Calculated properties

Compound; Symmetry; Functional; Result
tetragonal Ti6IrCu intermetallic; I4/mmm; DFT (r2SCAN); "density of states at the Fermi level with spin-orbit coupling 0.98 per eV per atom; E_coh with spin-orbit coupling 5.08 eV atom⁻¹"
rhombohedral Y2NiZn16 intermetallic; R3m; DFT (r2SCAN); "partial DOS of Y 4d states at EF per eV and Y atom 1.02; partial DOS of Ni 3d states at EF per eV and Ni atom 0.68; partial DOS of Zn 3d states at EF per eV and Zn atom 0.009"